Calculated properties

Q: What does HSE06 + spin-orbit coupling give for hole transport in SrCaZnAsP (Cmc2_1)?
A: The peak τ-scaled power factor σS²/τ at 300 K under the constraint abs(S) ≥ 100 μV K⁻¹ is 4.9 ×10¹⁰ W/(m K² s) and the peak τ-scaled power factor σS²/τ at 600 K under the constraint abs(S) ≥ 100 μV K⁻¹ is 17 ×10¹⁰ W/(m K² s).

Task: estimate the HSE06 + spin-orbit coupling result for n-type conduction in silver indium aluminum selenide Ag2InAlSe4 (I-4).
Answer: maximum power factor per unit relaxation time (PF/τ) at 300 K 1.5 ×10¹⁰ W/(m K² s), maximum power factor per unit relaxation time (PF/τ) at 600 K 4.1 ×10¹⁰ W/(m K² s) and maximum power factor per unit relaxation time (PF/τ) at 900 K 7.3 ×10¹⁰ W/(m K² s)

Q: What does r²SCAN + spin-orbit coupling give for holes in BaB4O7 (Pnma)?
A: The maximum power factor per unit relaxation time (PF/τ) at 300 K is 13 ×10¹⁰ W/(m K² s) and the maximum power factor per unit relaxation time (PF/τ) at 900 K is 18 ×10¹⁰ W/(m K² s).

Q: What does r²SCAN + spin-orbit coupling give for hole transport in wurtzite MgTe (P6_3mc)?
A: The maximum power factor per unit relaxation time (PF/τ) at 300 K is 7.5 ×10¹⁰ W/(m K² s), the maximum power factor per unit relaxation time (PF/τ) at 600 K is 20 ×10¹⁰ W/(m K² s) and the maximum power factor per unit relaxation time (PF/τ) at 900 K is 35 ×10¹⁰ W/(m K² s).

Task: estimate the r²SCAN + spin-orbit coupling result for electrons in CaAlH5 (P21/c).
Answer: maximum power factor per unit relaxation time (PF/τ) at 300 K 3.7 ×10¹⁰ W/(m K² s), maximum power factor per unit relaxation time (PF/τ) at 600 K 10 ×10¹⁰ W/(m K² s) and maximum power factor per unit relaxation time (PF/τ) at 900 K 16 ×10¹⁰ W/(m K² s)

Task: estimate the HSE06 + spin-orbit coupling result for electrons in CH4CsN3 (Pnma).
Answer: maximum power factor per unit relaxation time (PF/τ) at 300 K 32 ×10¹⁰ W/(m K² s), maximum power factor per unit relaxation time (PF/τ) at 600 K 49 ×10¹⁰ W/(m K² s) and maximum power factor per unit relaxation time (PF/τ) at 900 K 57 ×10¹⁰ W/(m K² s)

Task: estimate the r²SCAN + spin-orbit coupling result for holes in Ag2SeO3 (P21/c).
Answer: maximum power factor per unit relaxation time (PF/τ) at 300 K 14 ×10¹⁰ W/(m K² s), maximum power factor per unit relaxation time (PF/τ) at 600 K 24 ×10¹⁰ W/(m K² s) and maximum power factor per unit relaxation time (PF/τ) at 900 K 29 ×10¹⁰ W/(m K² s)

Q: What does r²SCAN + spin-orbit coupling give for hole transport in beryllium selenide BeSe (P4_2/mnm)?
A: The maximum power factor per unit relaxation time (PF/τ) at 300 K is 6.3 ×10¹⁰ W/(m K² s), the maximum power factor per unit relaxation time (PF/τ) at 600 K is 22 ×10¹⁰ W/(m K² s) and the maximum power factor per unit relaxation time (PF/τ) at 900 K is 45 ×10¹⁰ W/(m K² s).

Task: estimate the HSE06 + spin-orbit coupling result for hole transport in ordered CdSe0.25S0.75 (R3m).
Answer: maximum power factor per unit relaxation time (PF/τ) at 300 K 3.2 ×10¹⁰ W/(m K² s), maximum power factor per unit relaxation time (PF/τ) at 600 K 9.0 ×10¹⁰ W/(m K² s) and maximum power factor per unit relaxation time (PF/τ) at 900 K 18 ×10¹⁰ W/(m K² s)

Task: estimate the HSE06 + spin-orbit coupling result for hole transport in α-Na2MgPb.
Answer: maximum power factor per unit relaxation time (PF/τ) at 300 K 1.8 ×10¹⁰ W/(m K² s), maximum power factor per unit relaxation time (PF/τ) at 600 K 6.4 ×10¹⁰ W/(m K² s) and maximum power factor per unit relaxation time (PF/τ) at 900 K 13 ×10¹⁰ W/(m K² s)

Q: What does r²SCAN+U + spin-orbit coupling give for n-type conduction in calcium nickel oxide Ca4NiO6 (R-3c)?
A: The maximum power factor per unit relaxation time (PF/τ) at 300 K is 16 ×10¹⁰ W/(m K² s), the maximum power factor per unit relaxation time (PF/τ) at 600 K is 28 ×10¹⁰ W/(m K² s) and the maximum power factor per unit relaxation time (PF/τ) at 900 K is 31 ×10¹⁰ W/(m K² s).

Q: What does r²SCAN + spin-orbit coupling give for n-type conduction in TiTa(PO4)3 (R3c) (remark: The electrons are so heavy that they may hop rather than move in bands, which the calculation assumes)?
A: The maximum power factor per unit relaxation time (PF/τ) at 300 K is 7.3 ×10¹⁰ W/(m K² s), the maximum power factor per unit relaxation time (PF/τ) at 600 K is 6.3 ×10¹⁰ W/(m K² s) and the maximum power factor per unit relaxation time (PF/τ) at 900 K is 5.4 ×10¹⁰ W/(m K² s).